{"formula": "CaCu2Ga3", "sg": "P6/mmm", "xc": "r²SCAN", "E_above_hull [meV/atom]": 18, "E_coh [eV atom⁻¹]": 3.41, "total DOS at the Fermi energy [per eV per atom]": 0.24, "band value of the electronic specific heat coefficient [mJ/(mol K²)]": 3.36, "crystal density [g/cm^3]": 6.30}
{"formula": "NaCuScTe3", "sg": "P21/m", "xc": "r2SCAN+rVV10", "E_above_hull [meV/atom]": 46, "E_coh [eV atom⁻¹]": 3.75, "total DOS at the Fermi energy [per eV per atom]": 0.35, "band value of the electronic specific heat coefficient [mJ/(mol K²)]": 4.98, "crystal density [g/cm^3]": 5.23, "SOC-corrected formation energy [eV atom⁻¹]": -0.915}
{"formula": "Sr4MgRu3O12", "sg": "Im-3m", "xc": "r²SCAN", "E_above_hull [meV/atom]": 41, "E_coh [eV atom⁻¹]": 5.32, "total DOS at the Fermi energy [per eV per atom]": 0.08, "band value of the electronic specific heat coefficient [mJ/(mol K²)]": 3.6, "crystal density [g/cm^3]": 5.92}
{"formula": "ZrCuGa", "sg": "P-6m2", "xc": "r²SCAN", "E_above_hull [meV/atom]": 0.0, "E_coh [eV atom⁻¹]": 4.65, "total DOS at the Fermi energy [per eV per atom]": 0.24, "band value of the electronic specific heat coefficient [mJ/(mol K²)]": 1.71, "crystal density [g/cm^3]": 7.53}
{"formula": "Ti3RuSe6", "sg": "R-3", "xc": "r²SCAN", "E_above_hull [meV/atom]": 34, "E_coh [eV atom⁻¹]": 4.68, "total DOS at the Fermi energy [per eV per atom]": 0.53, "band value of the electronic specific heat coefficient [mJ/(mol K²)]": 12.5, "crystal density [g/cm^3]": 6.07}
{"formula": "Nb2MoRh9", "sg": "P4/mmm", "xc": "r²SCAN", "E_above_hull [meV/atom]": 21, "E_coh [eV atom⁻¹]": 6.08, "total DOS at the Fermi energy [per eV per atom]": 0.54, "band value of the electronic specific heat coefficient [mJ/(mol K²)]": 15.4, "crystal density [g/cm^3]": 11.67}
{"formula": "LaZn", "sg": "Pnma", "xc": "r²SCAN", "E_above_hull [meV/atom]": 31, "E_coh [eV atom⁻¹]": 3.00, "total DOS at the Fermi energy [per eV per atom]": 0.59, "band value of the electronic specific heat coefficient [mJ/(mol K²)]": 2.80, "crystal density [g/cm^3]": 6.44}
{"formula": "Sc4Ni5Zn", "sg": "P4/mmm", "xc": "r²SCAN", "E_above_hull [meV/atom]": 65, "E_coh [eV atom⁻¹]": 4.51, "total DOS at the Fermi energy [per eV per atom]": 0.56, "band value of the electronic specific heat coefficient [mJ/(mol K²)]": 13.1, "crystal density [g/cm^3]": 6.06}
{"formula": "Y4InCBi", "sg": "Cmcm", "xc": "r²SCAN", "E_above_hull [meV/atom]": 59, "E_coh [eV atom⁻¹]": 4.87, "total DOS at the Fermi energy [per eV per atom]": 0.11, "band value of the electronic specific heat coefficient [mJ/(mol K²)]": 1.82, "crystal density [g/cm^3]": 6.17, "SOC-corrected formation energy [eV atom⁻¹]": -0.746}
{"formula": "Fr5Sb2Br12", "sg": "C2/m", "xc": "r2SCAN+rVV10", "E_above_hull [meV/atom]": 81, "total DOS at the Fermi energy [per eV per atom]": 0.34, "band value of the electronic specific heat coefficient [mJ/(mol K²)]": 15.2, "crystal density [g/cm^3]": 4.10, "SOC-corrected formation energy [eV atom⁻¹]": -1.333}
{"formula": "TaAs2", "sg": "C2/m", "xc": "r²SCAN", "E_above_hull [meV/atom]": 0.0, "E_coh [eV atom⁻¹]": 5.10, "total DOS at the Fermi energy [per eV per atom]": 0.07, "band value of the electronic specific heat coefficient [mJ/(mol K²)]": 0.48, "crystal density [g/cm^3]": 10.14, "SOC-corrected formation energy [eV atom⁻¹]": -0.535, "expt.": "density = 10.34 g/cm³ (NbAs2 type, X-ray density, X-ray diffraction)"}
{"formula": "Y3Ag2In4", "sg": "C2/m", "xc": "r²SCAN", "E_above_hull [meV/atom]": 14, "E_coh [eV atom⁻¹]": 3.61, "total DOS at the Fermi energy [per eV per atom]": 0.50, "band value of the electronic specific heat coefficient [mJ/(mol K²)]": 10.62, "crystal density [g/cm^3]": 7.18}
{"formula": "CeAgI6", "sg": "P-1", "xc": "r2SCAN+rVV10", "E_above_hull [meV/atom]": 79, "E_coh [eV atom⁻¹]": 2.85, "total DOS at the Fermi energy [per eV per atom]": 0.24, "band value of the electronic specific heat coefficient [mJ/(mol K²)]": 4.56, "crystal density [g/cm^3]": 5.18, "SOC-corrected formation energy [eV atom⁻¹]": -0.822}
{"formula": "RhPt3Sn", "sg": "Cmcm", "xc": "r²SCAN", "E_above_hull [meV/atom]": 70, "E_coh [eV atom⁻¹]": 5.40, "total DOS at the Fermi energy [per eV per atom]": 0.76, "band value of the electronic specific heat coefficient [mJ/(mol K²)]": 8.95, "crystal density [g/cm^3]": 16.98, "SOC-corrected formation energy [eV atom⁻¹]": -0.227}
{"formula": "Pt5B2", "sg": "C2/c", "xc": "r²SCAN", "E_above_hull [meV/atom]": 38, "E_coh [eV atom⁻¹]": 6.05, "total DOS at the Fermi energy [per eV per atom]": 0.37, "band value of the electronic specific heat coefficient [mJ/(mol K²)]": 6.02, "crystal density [g/cm^3]": 17.63, "SOC-corrected formation energy [eV atom⁻¹]": -0.180}
{"formula": "La2MgAu4Ge3", "sg": "P-4m2", "xc": "r²SCAN", "E_above_hull [meV/atom]": 31, "E_coh [eV atom⁻¹]": 4.20, "total DOS at the Fermi energy [per eV per atom]": 0.33, "band value of the electronic specific heat coefficient [mJ/(mol K²)]": 7.8, "crystal density [g/cm^3]": 10.21, "SOC-corrected formation energy [eV atom⁻¹]": -0.729}
{"formula": "EuGeTeO6", "sg": "P312", "xc": "r²SCAN", "E_above_hull [meV/atom]": 30, "E_coh [eV atom⁻¹]": 4.77, "total DOS at the Fermi energy [per eV per atom]": 0.37, "band value of the electronic specific heat coefficient [mJ/(mol K²)]": 7.92, "crystal density [g/cm^3]": 6.19, "SOC-corrected formation energy [eV atom⁻¹]": -1.940}
{"formula": "Fe7Sn8", "sg": "P2/m", "xc": "r²SCAN", "E_above_hull [meV/atom]": 129, "E_coh [eV atom⁻¹]": 3.79, "total DOS at the Fermi energy [per eV per atom]": 0.42, "band value of the electronic specific heat coefficient [mJ/(mol K²)]": 15.0, "crystal density [g/cm^3]": 8.05, "SOC-corrected formation energy [eV atom⁻¹]": 0.131}
{"formula": "La3ScIn2", "sg": "Cmmm", "xc": "r²SCAN", "E_above_hull [meV/atom]": 71, "E_coh [eV atom⁻¹]": 3.86, "total DOS at the Fermi energy [per eV per atom]": 0.89, "band value of the electronic specific heat coefficient [mJ/(mol K²)]": 12.66, "crystal density [g/cm^3]": 6.22}
{"formula": "Mn3P2", "sg": "C2/m", "xc": "r²SCAN", "E_above_hull [meV/atom]": 0.0, "E_coh [eV atom⁻¹]": 3.85, "total DOS at the Fermi energy [per eV per atom]": 0.45, "band value of the electronic specific heat coefficient [mJ/(mol K²)]": 5.35, "crystal density [g/cm^3]": 5.55, "expt.": "Mn3P2 (phase not stated): density = 5.12 g/cm³ (291 K)"}
{"formula": "La3In", "sg": "I4/mmm", "xc": "r²SCAN", "E_above_hull [meV/atom]": 25, "E_coh [eV atom⁻¹]": 3.91, "total DOS at the Fermi energy [per eV per atom]": 1.29, "band value of the electronic specific heat coefficient [mJ/(mol K²)]": 12.16, "crystal density [g/cm^3]": 6.78}
{"formula": "Sr3Pd4In4", "sg": "Immm", "xc": "r²SCAN", "E_above_hull [meV/atom]": 13, "E_coh [eV atom⁻¹]": 3.56, "total DOS at the Fermi energy [per eV per atom]": 0.42, "band value of the electronic specific heat coefficient [mJ/(mol K²)]": 11.0, "crystal density [g/cm^3]": 7.24}
{"formula": "Ca3Pd20Si6", "sg": "Fm-3m", "xc": "r²SCAN", "E_above_hull [meV/atom]": 0.0, "E_coh [eV atom⁻¹]": 4.76, "total DOS at the Fermi energy [per eV per atom]": 0.37, "band value of the electronic specific heat coefficient [mJ/(mol K²)]": 24.9, "crystal density [g/cm^3]": 8.79}
{"formula": "Y4GeSb2Se", "sg": "P2/m", "xc": "r2SCAN+rVV10", "E_above_hull [meV/atom]": 32, "E_coh [eV atom⁻¹]": 5.22, "total DOS at the Fermi energy [per eV per atom]": 0.13, "band value of the electronic specific heat coefficient [mJ/(mol K²)]": 2.56, "crystal density [g/cm^3]": 5.76, "SOC-corrected formation energy [eV atom⁻¹]": -1.503}
{"formula": "Ca4Pt3Ag", "sg": "R-3m", "xc": "r²SCAN", "E_above_hull [meV/atom]": 30, "E_coh [eV atom⁻¹]": 4.33, "total DOS at the Fermi energy [per eV per atom]": 0.22, "band value of the electronic specific heat coefficient [mJ/(mol K²)]": 4.16, "crystal density [g/cm^3]": 8.17, "SOC-corrected formation energy [eV atom⁻¹]": -0.752}
{"formula": "HfNi3Pt4", "sg": "I4/mmm", "xc": "r²SCAN", "E_above_hull [meV/atom]": 94, "E_coh [eV atom⁻¹]": 5.91, "total DOS at the Fermi energy [per eV per atom]": 0.93, "band value of the electronic specific heat coefficient [mJ/(mol K²)]": 17.52, "crystal density [g/cm^3]": 16.66, "SOC-corrected formation energy [eV atom⁻¹]": -0.515}
{"formula": "YMgPdCu", "sg": "F-43m", "xc": "r²SCAN", "E_above_hull [meV/atom]": 75, "E_coh [eV atom⁻¹]": 3.93, "total DOS at the Fermi energy [per eV per atom]": 0.62, "band value of the electronic specific heat coefficient [mJ/(mol K²)]": 5.88, "crystal density [g/cm^3]": 6.31}
{"formula": "Ba2PdPt2", "sg": "Immm", "xc": "r²SCAN", "E_above_hull [meV/atom]": 38, "E_coh [eV atom⁻¹]": 4.69, "total DOS at the Fermi energy [per eV per atom]": 0.28, "band value of the electronic specific heat coefficient [mJ/(mol K²)]": 3.25, "crystal density [g/cm^3]": 10.16, "SOC-corrected formation energy [eV atom⁻¹]": -0.753}
{"formula": "BaPdSnGe2", "sg": "I4mm", "xc": "r²SCAN", "E_above_hull [meV/atom]": 21, "E_coh [eV atom⁻¹]": 4.02, "total DOS at the Fermi energy [per eV per atom]": 0.35, "band value of the electronic specific heat coefficient [mJ/(mol K²)]": 4.10, "crystal density [g/cm^3]": 7.12, "SOC-corrected formation energy [eV atom⁻¹]": -0.593}
{"formula": "ScHfN2", "sg": "R-3m", "xc": "r²SCAN", "E_above_hull [meV/atom]": 0.0, "E_coh [eV atom⁻¹]": 7.10, "total DOS at the Fermi energy [per eV per atom]": 0.22, "band value of the electronic specific heat coefficient [mJ/(mol K²)]": 2.08, "crystal density [g/cm^3]": 9.10, "SOC-corrected formation energy [eV atom⁻¹]": -2.108}
{"formula": "Pd2Au3Bi2", "sg": "P-1", "xc": "r²SCAN", "E_above_hull [meV/atom]": 87, "E_coh [eV atom⁻¹]": 3.37, "total DOS at the Fermi energy [per eV per atom]": 0.39, "band value of the electronic specific heat coefficient [mJ/(mol K²)]": 6.44, "crystal density [g/cm^3]": 14.16, "SOC-corrected formation energy [eV atom⁻¹]": -0.031}
{"formula": "ZrV6Sn6", "sg": "P6/mmm", "xc": "r²SCAN", "E_above_hull [meV/atom]": 0.0, "E_coh [eV atom⁻¹]": 4.34, "total DOS at the Fermi energy [per eV per atom]": 0.41, "band value of the electronic specific heat coefficient [mJ/(mol K²)]": 12.5, "crystal density [g/cm^3]": 7.76, "SOC-corrected formation energy [eV atom⁻¹]": -0.241}